First-principles data

CrAl3 in I4/mmm / r2SCAN / cell volume (Z = 2) 117.6 Å³
rocksalt MoN / PET-MAD-S 1.6 (machine-learned potential) / cell volume (Z = 4) 81.19 Å³ / volume per atom 10.15 Å³
orthorhombic O3SrTi in #38 / PBE / cell volume (Z = 2) 123.3 Å³
orthorhombic CN3Ti4 in #65 / PBE / cell volume (Z = 2) 155.7 Å³
Hg3Se2Te in Imm2 / HSE06 / cell volume (Z = 2) 377.3 Å³
Ag2ClBr in Fmm2 / PBEsol / cell volume (32 atoms) 958.9 Å³ / volume per atom 29.97 Å³
tetragonal AlHf2 in #140 / r2SCAN / cell volume (Z = 4) 243.0 Å³
monoclinic Ge5Sb8Si in #6 / PBE / cell volume 479.5 Å³ / number of formula units Z 1
villiaumite (FNa) / PET-MAD-S 1.6 (machine-learned potential) / cell volume 97.17 Å³ / number of formula units Z 4 / volume per atom 12.15 Å³
CuSc3O5 in Pm / r2SCAN / cell volume (72 atoms) 904.3 Å³
rhombohedral Ag2BaSn in #166 / SevenNet-0 (machine-learned potential) / cell volume (hexagonal axes) 349.3 Å³ / number of formula units Z 3 / volume per atom 29.11 Å³
Sc2Cu2Sn in Cmmm / PET-OMat-S (machine-learned potential) / cell volume (10 atoms) 183.4 Å³
tetragonal BaHfO6SrTi in #129 / SevenNet-l3i5 (machine-learned potential) / cell volume 273.5 Å³ / number of formula units Z 2 / volume per atom 13.67 Å³
NiPt2Ag2 in I4/mmm / r2SCAN / cell volume (Z = 2) 151.1 Å³ / volume per atom 15.11 Å³
monoclinic O6ScV2 in #8 / r²SCAN+U / cell volume 240.5 Å³ / number of atoms in the cell 18 / volume per atom 13.36 Å³
chalcopyrite CdSb2Sn / MACE-MPA-0 (machine-learned potential) / cell volume 574.3 Å³ / number of formula units Z 4